Computed values

Ni2ZrSi2 (I4/mmm, #139) / PBEsol+DMFT / coefficient of the T-linear term in the electronic heat capacity 6.355 mJ/(mol K²)
AgPdY2 (P4/mmm, #123), ε_biax = -1% in the (110) plane / PBEsol+DMFT / coefficient of the T-linear term in the electronic heat capacity 7.736 mJ/(mol K²)
In2La3Ba (Pm, #6) / r2SCAN / hull distance 33 meV per atom / cohesive energy per atom 3.56 eV per atom / total DOS at the Fermi energy 0.58 per eV per atom / band value of the electronic specific heat coefficient 8.16 mJ/(mol K²) / mass per unit volume 6.20 g/cm^3
HfNb3C2N2 (Cm), (010) surface, 4.6 Å film / PBEsol+DMFT / coefficient of the T-linear term in the electronic heat capacity 15.976 mJ/(mol K²)
Bi2PdRhSr (P21/m, #11) / r2SCAN+rVV10 / hull distance 27 meV per atom / cohesive energy per atom 4.02 eV per atom / total DOS at the Fermi energy 0.49 per eV per atom / band value of the electronic specific heat coefficient 5.80 mJ/(mol K²) / mass per unit volume 9.66 g/cm^3 / E_form (SOC) -0.510 eV per atom
CuTl3Te2Se6 (C2/m, #12) / r2SCAN+rVV10 / cohesive energy per atom 2.88 eV per atom / total DOS at the Fermi energy 0.06 per eV per atom / band value of the electronic specific heat coefficient 1.6 mJ/(mol K²) / mass per unit volume 7.44 g/cm^3 / E_form (SOC) -0.152 eV per atom
HgMgS2 (Cm, #8) / PET-OMAD-S (machine-learned potential) / frequency of the lowest Γ-point optical mode (negative values denote imaginary frequencies) 46.80 cm⁻¹ / mean coefficient of linear thermal expansion at T = 300 K 16.84 ×10⁻⁶ K⁻¹ / thermodynamic Grüneisen parameter γth at 300 K 1.380 / Cp (300 K) 93.44 J/(mol K) / entropy S at T = 298.15 K 140.48 J/(mol K)
Be2B2O5 (Pna21, #33) / r2SCAN, harmonic, at constant volume / constant-volume heat capacity at 298 K (r2SCAN, harmonic approximation) 104.4 J/(mol K)
LaScSi (I4/mmm) / r2SCAN / hull distance 0.0 meV per atom / cohesive energy per atom 4.91 eV per atom / total DOS at the Fermi energy 0.55 per eV per atom / band value of the electronic specific heat coefficient 3.87 mJ/(mol K²) / mass per unit volume 4.56 g/cm^3
Sr2Gd2O5 (Pbam) / PET-OMat, harmonic, at constant volume, on a structure that the potential relaxed and DFT didn't / lattice specific heat Cv at 298 K (harmonic phonons, ML potential) 196.2 J/(mol K)
Ba3BPS7 (Pnma) / r2SCAN+rVV10 / CV at 50 K 94 J/(mol K) / CV at 100 K 167 J/(mol K) / CV at 200 K 229 J/(mol K) / CV at 298 K 258 J/(mol K) / CV at 600 K 286 J/(mol K) / CV at 1000 K 294 J/(mol K)
Ga8Ag2Pt (C2/m, #12) / r2SCAN / hull distance 71 meV per atom / cohesive energy per atom 3.21 eV per atom / total DOS at the Fermi energy 0.28 per eV per atom / band value of the electronic specific heat coefficient 7.4 mJ/(mol K²) / mass per unit volume 8.18 g/cm^3 / E_form (SOC) -0.106 eV per atom